Simulation summary

At the r²SCAN level, a (101)-oriented surface of Nb$_2$AuSn (I4/mmm, tetragonal) (terminated by a half layer of Sn, with Nb beneath) shows a surface energy per unit area of 1.95 J m-2.

At the r²SCAN level, the (110) surface of CsRbZrTe3 (P21/c) shows a surface energy per unit area of 0.20 J m-2.

According to r²SCAN, a (110)-oriented surface of Cs$_2$CoSe$_2$ (Ibam, orthorhombic) has a surface energy per unit area of 0.16 J m-2.

At the r²SCAN level, a (310)-oriented surface of Sm$_3$Ga$_2$Sn$_3$ (Cmcm, orthorhombic) shows a surface energy per unit area of 0.94 J m-2.

According to r2SCAN+rVV10, a (10$\bar{1}$)-oriented surface of Ba$_2$SiTe$_4$ (P2$_1$/m, monoclinic) (Ba-terminated, with Te beneath) has a surface energy per unit area of 0.30 J m-2.

According to r²SCAN, a (10$\bar{1}$3)-oriented surface of ThPdSi (P6$_3$mc, hexagonal) has a surface energy per unit area of 1.51 J m-2.

At the r²SCAN level, a (111)-oriented surface of Ag$_8$Ga$_7$SbO$_{16}$ (P1, triclinic) (remark: may be polar) shows a surface energy per unit area of 0.82 J m-2.

At the r²SCAN level, a (221)-oriented surface of Pd$_4$CdSi$_2$ (P4$_2$/mnm, tetragonal) shows a surface energy per unit area of 1.29 J m-2.

At the r²SCAN level, a (01$\bar{1}$2)-oriented surface of Li$_3$Ho$_5$S$_8$ (R$\bar{3}$m, rhombohedral) shows a surface energy per unit area of 0.60 J m-2.

According to r²SCAN, a (110)-oriented surface of VRh$_4$Pt$_4$ (I4/mmm, tetragonal) has a surface energy per unit area of 2.09 J m-2.

At the r²SCAN level, a (001)-oriented surface of K$_2$Pt$_3$TiCl$_{12}$ (P$\bar{1}$, triclinic) shows a surface energy per unit area of 0.03 J m-2.

According to r²SCAN, the (20-1) surface of Ba2Bi2O2Te3 (C2/m) has a surface energy per unit area of 0.21 J m-2.

At the r2SCAN+rVV10 level, a (0001)-oriented surface of ScSiTe$_3$ (R$\bar{3}$, rhombohedral) shows a surface energy per unit area of 0.14 J m-2.

At the PBEsol level, a (110)-oriented surface of Ga$_2$PBi (I$\bar{4}$2d, tetragonal) (10.4 Å thick film) shows a surface energy per unit area of 0.57 J m-2.

According to r²SCAN, a (100)-oriented surface of Y$_4$BiTe$_3$ (I4/mmm, tetragonal) (15.3 Å thick film) has a surface energy per unit area of 0.41 J m-2.

According to r2SCAN+rVV10, a (103)-oriented surface of SbSeI (Pnma, orthorhombic) has a surface energy per unit area of 0.26 J m-2.

According to PBEsol, a (010)-oriented surface of W$_2$Ga$_2$Al$_7$ (C2/m, monoclinic) (8.1 Å thick film) has a surface energy per unit area of 1.44 J m-2.

At the r2SCAN+rVV10 level, a (110)-oriented surface of ScNi (Pm$\bar{3}$m, cubic) (spin polarization neglected) shows a surface energy per unit area of 1.65 J m-2.

According to PBEsol, a (100)-oriented surface of In$_3$Ga$_2$PSb$_4$ (Imm2, orthorhombic) (8.8 Å thick film) has a surface energy per unit area of 0.44 J m-2.

At the r²SCAN level, a (110)-oriented surface of Hf$_6$Co$_{16}$Ge$_7$ (Fm$\bar{3}$m, cubic) shows a surface energy per unit area of 2.12 J m-2.

According to HSEsol+SOC, the (100) surface of CuSn4 (P4/nbm) (12.6 Å film) (remark: doubtful: it includes the strain energy of another functional's geometry) has a surface energy per unit area of 0.67 J m-2.

According to r2SCAN+rVV10, a (101)-oriented surface of Ga(NO$_2$)(NO$_3$)$_4$ (I$\bar{4}$, tetragonal) (remark: perhaps lowered by a distortion) has a surface energy per unit area of 0.22 J m-2.

At the r²SCAN level, a (107)-oriented surface of BaNdAlO$_4$ (I4mm, tetragonal) (remark: may be polar) shows a surface energy per unit area of 1.33 J m-2.

At the r²SCAN level, a (20$\bar{2}$1)-oriented surface of SrZnOSe (P6$_3$mc, hexagonal) shows a surface energy per unit area of 0.67 J m-2.